## cubic Mn-Fe-Ru compound MnFe4Ru (F-43m)
r2SCAN meta-GGA results
main component Vzz of the EFG tensor at Mn: 0.00 ×10²¹ V/m²
main component Vzz of the EFG tensor at Fe: -6.90 ×10²¹ V/m²
electric field gradient asymmetry η at the iron nucleus: 0.00
main component Vzz of the EFG tensor at Ru: 0.00 ×10²¹ V/m²

## hexagonal Li-Au-Sn compound LiAu3Sn4 (P6_3mc)
r2SCAN meta-GGA results
main component Vzz of the EFG tensor at Li: -0.02 ×10²¹ V/m²

## Pd6Ag2Ge (P-62m)
r2SCAN meta-GGA results
main component Vzz of the EFG tensor at Ag: 2.25 ×10²¹ V/m²
electric field gradient asymmetry η at the silver nucleus: 0.00
main component Vzz of the EFG tensor at Ge: 6.85 ×10²¹ V/m²
electric field gradient asymmetry η at the germanium nucleus: 0.00
absolute value of the nuclear quadrupole coupling constant of germanium: 32.5 MHz
highest Ge NQR frequency: 5.41 MHz

## Na2MgS2 (Ibam)
r2SCAN meta-GGA results
main component Vzz of the EFG tensor at Na: -1.17 ×10²¹ V/m²
electric field gradient asymmetry η at the sodium nucleus: 0.78
absolute value of the nuclear quadrupole coupling constant of sodium: 2.93 MHz
highest Na NQR frequency: 1.61 MHz
main component Vzz of the EFG tensor at Mg: 1.10 ×10²¹ V/m²
electric field gradient asymmetry η at the magnesium nucleus: 0.12

## tetragonal calcium zinc germanide (CaZn2Ge2) (P4/nmm)
r2SCAN meta-GGA results
main component Vzz of the EFG tensor at Ca: 0.99 ×10²¹ V/m²
electric field gradient asymmetry η at the calcium nucleus: 0.00
absolute value of the nuclear quadrupole coupling constant of calcium: 0.972 MHz
highest Ca NQR frequency: 0.208 MHz

## BaLaO2I (P21/m)
r²SCAN+rVV10 results
main component Vzz of the EFG tensor at Ba: 8.18 ×10²¹ V/m²
electric field gradient asymmetry η at the barium nucleus: 0.41
absolute value of the nuclear quadrupole coupling constant of barium: 46.7 MHz
highest Ba NQR frequency: 24.0 MHz
main component Vzz of the EFG tensor at La: 15.3 ×10²¹ V/m²
electric field gradient asymmetry η at the lanthanum nucleus: 0.12

## ScTc2Be9 (P63/mmc)
r2SCAN meta-GGA results
main component Vzz of the EFG tensor at Sc: -1.54 ×10²¹ V/m²
electric field gradient asymmetry η at the scandium nucleus: 0.00
absolute value of the nuclear quadrupole coupling constant of scandium: 8.17 MHz
highest Sc NQR frequency: 1.75 MHz
main component Vzz of the EFG tensor at Tc: 3.34 ×10²¹ V/m²
electric field gradient asymmetry η at the technetium nucleus: 0.00

## monoclinic V-W-Cr compound V5W5Cr2 (C2/m)
r2SCAN meta-GGA results
main component Vzz of the EFG tensor at Cr: 0.53 ×10²¹ V/m²
electric field gradient asymmetry η at the chromium nucleus: 0.25
absolute value of the nuclear quadrupole coupling constant of chromium: 1.92 MHz
highest Cr NQR frequency: 0.972 MHz

## tetragonal magnesium hafnium zirconium nitride (MgHf2ZrN) (P4/mmm)
r2SCAN meta-GGA results
main component Vzz of the EFG tensor at Mg: 0.20 ×10²¹ V/m²
electric field gradient asymmetry η at the magnesium nucleus: 0.00
absolute value of the nuclear quadrupole coupling constant of magnesium: 0.971 MHz
highest Mg NQR frequency: 0.291 MHz
main component Vzz of the EFG tensor at Hf: -38.6 ×10²¹ V/m²
electric field gradient asymmetry η at the hafnium nucleus: 0.12

## cubic Sr8AsN4 (F-43m)
r²SCAN+rVV10 results
main component Vzz of the EFG tensor at As: 0.00 ×10²¹ V/m²
main component Vzz of the EFG tensor at N: -0.65 ×10²¹ V/m²
electric field gradient asymmetry η at the nitrogen nucleus: 0.00
absolute value of the nuclear quadrupole coupling constant of nitrogen: 0.319 MHz
highest N NQR frequency: 0.240 MHz

## tetragonal W-Mo-Cr compound WMo4Cr (P4/mmm)
r2SCAN meta-GGA results
main component Vzz of the EFG tensor at W: 1.65 ×10²¹ V/m²
electric field gradient asymmetry η at the tungsten nucleus: 0.00
main component Vzz of the EFG tensor at Cr: -1.75 ×10²¹ V/m²
electric field gradient asymmetry η at the chromium nucleus: 0.00
absolute value of the nuclear quadrupole coupling constant of chromium: 6.33 MHz
highest Cr NQR frequency: 3.17 MHz

## triclinic C30H28Cl2N4O2Pt (P-1)
r²SCAN+rVV10 results
main component Vzz of the EFG tensor at O: 19.2 ×10²¹ V/m²
electric field gradient asymmetry η at the oxygen nucleus: 0.77
absolute value of the nuclear quadrupole coupling constant of oxygen: 11.9 MHz
highest O NQR frequency: 3.26 MHz
main component Vzz of the EFG tensor at Cl: 21.7 ×10²¹ V/m²
electric field gradient asymmetry η at the chlorine nucleus: 0.12

## monoclinic barium molybdenum oxide (BaMo3O10) (P2_1/c)
r2SCAN meta-GGA results
main component Vzz of the EFG tensor at Ba: -10.2 ×10²¹ V/m²
electric field gradient asymmetry η at the barium nucleus: 0.30
absolute value of the nuclear quadrupole coupling constant of barium: 58.2 MHz
highest Ba NQR frequency: 29.5 MHz

## rhombohedral La-Pd-Zn compound LaPd2Zn (R-3m)
r2SCAN meta-GGA results
main component Vzz of the EFG tensor at La: -9.72 ×10²¹ V/m²
electric field gradient asymmetry η at the lanthanum nucleus: 0.00
absolute value of the nuclear quadrupole coupling constant of lanthanum: 48.4 MHz
highest La NQR frequency: 10.4 MHz
main component Vzz of the EFG tensor at Pd: 8.57 ×10²¹ V/m²
electric field gradient asymmetry η at the palladium nucleus: 0.00

## rhombohedral Rb2Pa(IO3)6 (R-3)
r2SCAN meta-GGA results
main component Vzz of the EFG tensor at Rb: 3.45 ×10²¹ V/m²
electric field gradient asymmetry η at the rubidium nucleus: 0.00
absolute value of the nuclear quadrupole coupling constant of rubidium: 11.1 MHz
highest Rb NQR frequency: 5.57 MHz
main component Vzz of the EFG tensor at I: -57.6 ×10²¹ V/m²
electric field gradient asymmetry η at the iodine nucleus: 0.37

## Rb3CuMn2Br9 (P-3m1)
r²SCAN+U+rVV10 results
main component Vzz of the EFG tensor at Cu: 0.11 ×10²¹ V/m²
electric field gradient asymmetry η at the copper nucleus: 0.00
absolute value of the nuclear quadrupole coupling constant of copper: 0.597 MHz
highest Cu NQR frequency: 0.298 MHz
main component Vzz of the EFG tensor at Mn: -0.08 ×10²¹ V/m²
electric field gradient asymmetry η at the manganese nucleus: 0.00